Simulation summary

[PBE+D3] In₂Ga₄As₃N₃ [Cm]: unit-cell volume (Z = 2) = 441.5 Å³, volume per atom = 18.39 Å³
[r2SCAN] Th3In5 [Cmcm]: unit-cell volume = 888.6 Å³, number of formula units Z = 4
[EAM (force field)] TaPd12 [Im-3]: unit-cell volume (Z = 2) = 414.9 Å³
[optB86b-vdW] BaCdSi [P4/nmm]: unit-cell volume (6 atoms) = 166.3 Å³
[r2SCAN+D4] alpha-diarsenic tritelluride [C2/m]: unit-cell volume = 591.2 Å³, number of formula units Z = 4
[r2SCAN] Ba₄Cu₂Au [C2/m]: unit-cell volume = 545.7 Å³, number of formula units Z = 2, volume per atom = 38.98 Å³
[optB86b-vdW] α-trizinc diphosphide: unit-cell volume = 738.0 Å³, number of formula units Z = 8, volume per atom = 18.45 Å³
[PBEsol] ReNi₇ [P-6m2]: unit-cell volume = 86.83 Å³, number of formula units Z = 1
[r2SCAN] Ti2S3 [R-3]: unit-cell volume (hexagonal axes, 30 atoms) = 530.7 Å³
[PET-OMat-S (machine-learned potential)] Ru₂Ni₂SiGe₃ [Pm]: unit-cell volume = 111.7 Å³, number of formula units Z = 1, volume per atom = 13.97 Å³
[r2SCAN+rVV10] molybdenum(III) iodide [C2/m]: unit-cell volume (16 atoms) = 570.1 Å³
[PBEsol] γ-iron disilicide: unit-cell volume (12 atoms) = 152.1 Å³
[r2SCAN] C₁₃H₁₁Br₂N₂Sb [Cm] (remark: doubtful: two programs disagree under PBEsol): unit-cell volume = 757.7 Å³, number of formula units Z = 2
[r2SCAN] ScSe₅ [Cmcm]: unit-cell volume = 647.0 Å³, number of atoms in the cell = 24
[r2SCAN] YNi₄Cd [F-43m]: unit-cell volume = 338.6 Å³, number of formula units Z = 4, volume per atom = 14.11 Å³
[PBEsol] Nb₃Fe₂Au [P4/mmm]: unit-cell volume (6 atoms) = 89.19 Å³
[PBE+D3] Zn3CdP8 [C222]: unit-cell volume = 469.3 Å³, number of formula units Z = 2
[r2SCAN+rVV10] Zn4SbTe2Br [I-4]: unit-cell volume (16 atoms) = 449.6 Å³
[r2SCAN+rVV10] GeNBr [Cm]: unit-cell volume (Z = 10) = 664.8 Å³
[MACE-MPA-0 (machine-learned potential)] NiMn [R-3m]: unit-cell volume (hexagonal axes, 6 atoms) = 68.50 Å³
[LDA] zinc tin diphosphide [P-4m2]: unit-cell volume (4 atoms) = 86.51 Å³
[r2SCAN] ScAg₅ [Amm2]: unit-cell volume (12 atoms) = 214.6 Å³
[PET-MAD-S 1.6 (machine-learned potential)] Ge₃Si₂C₃ [Fmm2]: unit-cell volume = 427.0 Å³, number of atoms in the cell = 32
[PET-OMAD-S (machine-learned potential)] AsSbSTe₂ [Cm]: unit-cell volume = 540.5 Å³, number of atoms in the cell = 20, volume per atom = 27.02 Å³